We ran WC on GaAl₃Sb₂As₂ (space group No. 115) and found that its E_form is -0.3 eV per atom.
When ZrNbP (space group No. 62) is calculated with DFT-PBE, the E_form is -1.1 eV per atom.
We ran DFT-r2SCAN on Na3BaLaO4 (space group P21/m) and found that its E_form is -2.3 eV per atom.
When ZrPtSb (space group No. 216) is calculated with DFT-r2SCAN, the E_form is -0.8 eV per atom.